Calculated properties

r2SCAN with HSE06 band edges run on strontium tellurate (SrTeO₄) (space group Pbcn), interstitial hydrogen (Hᵢ) finished: zero-phonon line (ZPL) for hole capture at q = -1 = 2.95 eV, relaxation energy for hole capture in charge state -1 = 1.42 eV, mean phonon energy of the q → q + 1 hole-capture transition with q = -1 = 49 meV, lower bound on the Huang–Rhys factor S for hole capture in charge state -1 = 29.1, classical barrier height Eb for nonradiative h⁺ capture at q = -1 = 0.41 eV, Eem (radiative h⁺ capture, initial charge -1) = 1.52 eV